{"compound": "orthorhombic KNaSe", "space_group": "Pnma", "method": "hybrid DFT (HSE06)", "calculated band gap E_g [eV]": 3.1}
{"compound": "monoclinic Y4Ga2O9", "space_group": "P21/c", "system": "Ho_Y, 4e site, x = 0.24, y = 0.62, z = 0.72, in the growth limit that most favours the defect", "method": "r2SCAN with HSE06 band edges", "remark": "further charges may be stable", "defect formation energy with E_F halfway between the VBM and CBM [eV]": 0.12}